DFT results

## rhombohedral CdMoF₆ in R3̄, under biaxial strain of +1.6% in the (0001) plane
r2SCAN results
total magnetic moment per atom: 0.25 μ_B/atom

## Ag2CdSiSe4 in I-42m
B3LYP+SOC results
lowest optical phonon frequency at Γ (imaginary shown as negative): 37.22 cm-1